DFT results

SnHgRb2Se4 (I-42m, no. 121), keeping the K2HgSnSe4 lattice by r²SCAN → elastic constant C13 16.08 GPa, elastic constant C33 74.56 GPa, elastic constant C44 13.49 GPa, Poisson's ratio (Hill average) 0.279, longitudinal speed of sound in a polycrystal 2.982 km/s, transverse speed of sound in a polycrystal 1.650 km/s
MoBaF6 (R-3, no. 148) by PBEsol → elastic constant C13 25.34 GPa, elastic constant C33 34.62 GPa, elastic constant C44 30.60 GPa, largest spin moment on one atom 1.232 μB, Poisson's ratio (Hill average) 0.293, longitudinal speed of sound in a polycrystal 3.775 km/s
Sr3SSe2 (P-3m1, no. 164) by PBEsol → elastic constant C13 32.56 GPa, elastic constant C33 78.32 GPa, elastic constant C44 39.53 GPa, Poisson's ratio (Hill average) 0.234, longitudinal speed of sound in a polycrystal 4.511 km/s, transverse speed of sound in a polycrystal 2.657 km/s
ZnKSH (R-3m, no. 166) by PBEsol → elastic constant C13 22.71 GPa, elastic constant C33 51.94 GPa, elastic constant C44 26.42 GPa, Poisson's ratio (Hill average) 0.253, longitudinal speed of sound in a polycrystal 4.800 km/s, transverse speed of sound in a polycrystal 2.759 km/s
VSiC2 (R3m) by PBEsol → elastic constant C13 110.0 GPa, elastic constant C33 399.9 GPa, elastic constant C44 54.54 GPa, Drude plasma energy (mean over directions) 3.357 eV, Drude plasma energy (in the basal plane) 3.177 eV, Drude plasma energy (along c) 3.690 eV
ZrAgCu (I4mm) by PBEsol → elastic constant C13 117.6 GPa, elastic constant C33 188.5 GPa, elastic constant C44 58.29 GPa, Drude plasma energy (mean over directions) 2.688 eV, Drude plasma energy (in the basal plane) 3.035 eV, Drude plasma energy (along c) 1.804 eV
Al2BeSiAs4 (I-42m, no. 121) by PBEsol → elastic constant C13 54.29 GPa, elastic constant C33 125.2 GPa, elastic constant C44 59.00 GPa, Poisson's ratio (Hill average) 0.245, longitudinal speed of sound in a polycrystal 5.951 km/s, transverse speed of sound in a polycrystal 3.458 km/s
InCuHf2 (P4/mmm, no. 123) by HISS → elastic constant C13 111.1 GPa, elastic constant C33 134.8 GPa, elastic constant C44 58.64 GPa, Poisson's ratio (Hill average) 0.352, longitudinal speed of sound in a polycrystal 3.847 km/s, transverse speed of sound in a polycrystal 1.837 km/s
ZnAlPS (R3m) by PBEsol → elastic constant C13 45.94 GPa, elastic constant C33 156.3 GPa, elastic constant C44 35.75 GPa, Poisson's ratio (Hill average) 0.287, longitudinal speed of sound in a polycrystal 6.455 km/s, transverse speed of sound in a polycrystal 3.528 km/s
GaAgU (P63/mmc, no. 194) by PBEsol → elastic constant C13 64.85 GPa, elastic constant C33 181.6 GPa, elastic constant C44 66.52 GPa, largest spin moment on one atom 2.205 μB, Poisson's ratio (Hill average) 0.271, longitudinal speed of sound in a polycrystal 3.961 km/s
SnTaTi2 (P4/mmm, no. 123) by HSE06 → elastic constant C13 98.79 GPa, elastic constant C33 243.0 GPa, elastic constant C44 94.39 GPa, Poisson's ratio (Hill average) 0.301, longitudinal speed of sound in a polycrystal 5.057 km/s, transverse speed of sound in a polycrystal 2.698 km/s
In3Sc2YN6 (P-3m1, no. 164) by PBEsol → elastic constant C13 97.25 GPa, elastic constant C33 360.8 GPa, elastic constant C44 103.5 GPa, Poisson's ratio (Hill average) 0.243, longitudinal speed of sound in a polycrystal 7.085 km/s, transverse speed of sound in a polycrystal 4.126 km/s
OsAgCsO4 (I-4, no. 82) by PBEsol → elastic constant C13 15.56 GPa, elastic constant C33 23.56 GPa, elastic constant C44 3.91 GPa, Poisson's ratio (Hill average) 0.376, longitudinal speed of sound in a polycrystal 2.188 km/s, transverse speed of sound in a polycrystal 0.977 km/s
MgCaSe2 (R-3m, no. 166) by r²SCAN → elastic constant C13 34.42 GPa, elastic constant C33 109.5 GPa, elastic constant C44 39.35 GPa, Poisson's ratio (Hill average) 0.238, longitudinal speed of sound in a polycrystal 5.230 km/s, transverse speed of sound in a polycrystal 3.066 km/s
Kr (P63/mmc, no. 194) by r2SCAN+D3(BJ) → elastic constant C13 1.35 GPa, elastic constant C33 6.75 GPa, elastic constant C44 1.64 GPa, Poisson's ratio (Hill average) 0.249
Cu4Pt5Co (P4/mmm, no. 123) by r²SCAN → elastic constant C13 180.5 GPa, elastic constant C33 245.9 GPa, elastic constant C44 100.1 GPa, largest spin moment on one atom 2.233 μB, Poisson's ratio (Hill average) 0.344, longitudinal speed of sound in a polycrystal 4.442 km/s